DFT results

Cu3Lu3Sb4 in I-43d, temperature: 600, bands: hse06, carriers: holes, doping: 19 by perturbation theory (r²SCAN) → electronic contribution to the dielectric constant as entered in AMSET 23.3
ordered In0.5Al0.5Sb in P-4m2 by perturbation theory (r²SCAN) → electronic contribution to the dielectric constant as entered in AMSET 12.0